Calculated properties

1. Ti<sub>2</sub>Rh<sub>9</sub>Zn (P4/mmm): r2SCAN unscreened free-carrier plasma energy ħω_p 5.10 eV, minimum Drude plasma frequency over polarization directions 4.43 eV, position of the lowest plasmon resonance 9.73 eV, localized surface plasmon resonance quality factor −ε<sub>1</sub>/ε<sub>2</sub> at 633 nm 0.34, total solar absorptance of an opaque surface 30 %, daylight transmission at 10 nm thickness 13 %
2. Sr2Pd6Ge (C2/m): r2SCAN unscreened free-carrier plasma energy ħω_p 3.50 eV, minimum Drude plasma frequency over polarization directions 3.14 eV, localized surface plasmon resonance quality factor −ε<sub>1</sub>/ε<sub>2</sub> at 633 nm 0.24, total solar absorptance of an opaque surface 42 %, daylight transmission at 10 nm thickness 32 %, width of the energy range where the principal components of Re ε differ in sign 0.00 eV
3. V<sub>5</sub>Zn (C2/m): r2SCAN unscreened free-carrier plasma energy ħω_p 3.78 eV, minimum Drude plasma frequency over polarization directions 2.86 eV, position of the lowest plasmon resonance 16.55 eV, localized surface plasmon resonance quality factor −ε<sub>1</sub>/ε<sub>2</sub> at 633 nm 0.09, total solar absorptance of an opaque surface 37 %, daylight transmission at 10 nm thickness 19 %
4. LaRhCuAl<sub>5</sub> (Imm2): r2SCAN unscreened free-carrier plasma energy ħω_p 4.59 eV, minimum Drude plasma frequency over polarization directions 4.14 eV, position of the lowest plasmon resonance 14.72 eV, localized surface plasmon resonance quality factor −ε<sub>1</sub>/ε<sub>2</sub> at 633 nm 0.00, total solar absorptance of an opaque surface 40 %, daylight transmission at 10 nm thickness 19 %